Simulation summary

compound	space group	functional	remark	total magnetic moment [μB/formula unit]
Cl4CsKMg	Pnma, no. 62	r2SCAN	-	0.00
MgMnO4Pd	Imma, no. 74	r2SCAN	-	0.00
NpIClF	R3m	r2SCAN+rVV10	-	4.0
Cu3ZnW4O16	P1	r2SCAN+U	-	0.00
ThCr2Si2-type Co2LaP2	-	PBE	other calculations of this phase find no net moment	0.92
AuBiLiNa	Amm2, no. 38	PBE	-	0.00
NdZr3Ta2	P21/c	r2SCAN	4f moments left out	0.00
Y5Co19	R-3m	r2SCAN	-	28.63
Lu2YN3	Immm	r2SCAN	-	0.00
CuMn2S4Sn	I-42m, no. 121	vdW-DF-C09	-	0.00
I4LiNi	P2/m, no. 10	HSE06	another spin order may be lower	1.07
spinel CdS4Y2	-	r2SCAN+rVV10	-	0.00